Calculated properties

hexagonal Zr₅CuPb₃ (space group P6₃/mcm) by DFT-r2SCAN → energy above the convex hull 0.0 meV per atom, cohesive energy (E_coh) 4.93 eV per atom, Fermi-level density of states 0.68 per eV per atom, band-structure Sommerfeld coefficient γ_band 14.49 mJ/(mol K²), D_calc 9.64 g/cm³, SOC-corrected formation energy -0.404 eV per atom
Zr2FePt3Si4 (space group P-4m2) by DFT-r2SCAN → energy above the convex hull 38 meV per atom, cohesive energy (E_coh) 6.07 eV per atom, Fermi-level density of states 0.20 per eV per atom, band-structure Sommerfeld coefficient γ_band 4.7 mJ/(mol K²), D_calc 9.96 g/cm³, SOC-corrected formation energy -0.893 eV per atom
tetragonal Hf₂GaAs₃ (space group P-4m2) by DFT-r2SCAN → energy above the convex hull 114 meV per atom, cohesive energy (E_coh) 4.83 eV per atom, Fermi-level density of states 0.28 per eV per atom, band-structure Sommerfeld coefficient γ_band 4.02 mJ/(mol K²), D_calc 9.74 g/cm³, SOC-corrected formation energy -0.804 eV per atom
monoclinic Hf₂Se₃ (space group P2₁/m) by DFT-r2SCAN → energy above the convex hull 36 meV per atom, cohesive energy (E_coh) 5.49 eV per atom, Fermi-level density of states 0.11 per eV per atom, band-structure Sommerfeld coefficient γ_band 1.35 mJ/(mol K²), D_calc 8.49 g/cm³, SOC-corrected formation energy -1.426 eV per atom
VPt2Au (space group P4/mmm) by DFT-r2SCAN → energy above the convex hull 49 meV per atom, cohesive energy (E_coh) 5.28 eV per atom, Fermi-level density of states 0.72 per eV per atom, band-structure Sommerfeld coefficient γ_band 6.80 mJ/(mol K²), D_calc 17.22 g/cm³, SOC-corrected formation energy -0.399 eV per atom
orthorhombic NiPt₂F₁₁ (space group Ibam) by r²SCAN+U+rVV10 → energy above the convex hull 161 meV per atom, Fermi-level density of states 0.64 per eV per atom, band-structure Sommerfeld coefficient γ_band 21.1 mJ/(mol K²), D_calc 5.99 g/cm³, SOC-corrected formation energy -1.490 eV per atom
Sc4Pb2N (space group I4/mmm) by DFT-r2SCAN → energy above the convex hull 0.0 meV per atom, cohesive energy (E_coh) 4.84 eV per atom, Fermi-level density of states 0.65 per eV per atom, band-structure Sommerfeld coefficient γ_band 10.78 mJ/(mol K²), D_calc 6.90 g/cm³, SOC-corrected formation energy -1.067 eV per atom
HfPd2Zn2 (space group C2/c) by DFT-r2SCAN → energy above the convex hull 63 meV per atom, cohesive energy (E_coh) 4.03 eV per atom, Fermi-level density of states 0.35 per eV per atom, band-structure Sommerfeld coefficient γ_band 4.10 mJ/(mol K²), D_calc 11.17 g/cm³, SOC-corrected formation energy -0.527 eV per atom